Calculated properties

1. TiP2O6F2 (P-3), Sb substituting for P, 1 in 6: r²SCAN+D3(BJ) substitution energy E_sub 4.84 eV
2. CoNi2Ga (P4/mmm): DFT-PBEsol near-Fermi-level density of states (DOS, window half-width ≈ 0.2 eV) 1.085 states/eV per atom, average Fermi velocity 2.086 10⁵ m/s, degree of spin polarisation around EF -68.20 %, largest on-site spin moment 1.200 μ_B, MCA energy (positive for easy-axis anisotropy) 0.084 meV per atom, uniaxial magnetocrystalline anisotropy constant Ku (positive for easy axis) 1.222 MJ/m³
3. Y2CoSi3 (Fmmm): DFT (r2SCAN) ħω_p 1.98 eV, Fermi-surface rms average of vF 2.77 ×10⁵ m/s, electrical resistivity times electron MFP 38.1 ×10⁻¹⁶ Ω m², ħω_p,min 1.71 eV, largest principal plasma frequency 2.25 eV, ρλ product along the best axis 33.0 ×10⁻¹⁶ Ω m²
4. LiMgBeH5 (C2/c): DFT (r2SCAN) me* at 8° from [10−1] 0.38 mₑ, electron m* (∥ b) 0.43 mₑ, me* at 6° from [101] 0.99 mₑ
5. YAuAgAl (F-43m): DFT-PBEsol wavenumber of the lowest-lying optical phonon at the Brillouin zone centre (negative if imaginary) 77.90 1/cm
6. MnSeO4·5H2O (P-1): r²SCAN+U+rVV10 shifted to the HSE06 gap zero-frequency electronic refractive index 1.58, high-frequency dielectric constant ε∞ 2.48, refractive index at 589 nm 1.59, birefringence in the long-wavelength limit 0.017, birefringence (λ = 589 nm) 0.019, Abbe value 55
7. Mo2O3 (R-3c): r²SCANh computed band gap Eg 0.19 eV
8. CsTlMoCl6 (P312): r²SCAN+SOC orbital magnetic moment of molybdenum with spins along c -0.106 μ_B, orbital magnetic moment of molybdenum with spins along [1 −1 0] -0.111 μ_B